Computed values

rev-vdW-DF2 run on monoclinic ordered InTe0.5Se0.25S0.25 (Cm) finished: unit cell volume (16 atoms) = 514.7 Å³
DFT (PBEsol) run on orthorhombic Pb3F5I (Cmc21) finished: unit cell volume = 708.8 Å³, number of formula units Z = 4
PET-MAD-S 1.6 (machine-learned potential) run on tetragonal Ge5C (I-4m2) finished: unit cell volume (12 atoms) = 225.2 Å³
DFT (PBEsol) run on monoclinic ordered GaAs0.4Sb0.6 (Cm) finished: volume of the unit cell (20 atoms) = 522.6 Å³
r²SCAN+rVV10 run on monoclinic LiMo2O4 (C2/m) finished: unit cell volume = 288.1 Å³, number of formula units Z = 4
r²SCAN+rVV10 run on monoclinic NaLiPuCl5 (C2/c) finished: cell volume V = 863.0 Å³, number of formula units Z = 4
r²SCAN+rVV10 run on monoclinic TlHgInCl2 (P21/m) finished: unit cell volume (10 atoms) = 296.2 Å³
MS0 run on tetragonal YCrRh6 (P4/mmm) finished: cell volume V = 116.3 Å³, number of atoms in the cell = 8
DFT (PBEsol) run on hexagonal BaMgCO3F2 (P63/m) finished: unit-cell volume (Z = 2) = 196.6 Å³, volume per atom = 12.28 Å³
SevenNet-l3i5 (machine-learned potential) run on L10 NiCu finished: cell volume (2 atoms) = 22.46 Å³, volume per atom = 11.23 Å³
DFT (PBE) run on tetragonal CsYSn2O6 (P4/mmm) finished: cell volume V = 140.3 Å³, number of atoms in the cell = 10, volume per atom = 14.03 Å³
vdW-DF3-opt1 run on tetragonal CsRbMg2Sb2 (P4mm) finished: conventional cell volume = 203.8 Å³, number of formula units Z = 1, volume per atom = 33.96 Å³
DFT (PBEsol) run on tetragonal potassium pentafluoroaluminate (P4/mmm) finished: volume of the unit cell (Z = 1) = 129.5 Å³, volume per atom = 16.19 Å³
HSE06 hybrid DFT run on Ba2HgWO6 (Fm-3m) finished: cell volume V (Z = 4) = 602.0 Å³
r2SCAN meta-GGA run on tetragonal CaLa2MgIr (P4/mmm) finished: unit cell volume (5 atoms) = 166.5 Å³, volume per atom = 33.30 Å³
MACE-MPA-0 (machine-learned potential) run on half-Heusler LuNiSb finished: conventional cell volume = 244.9 Å³, number of atoms in the cell = 12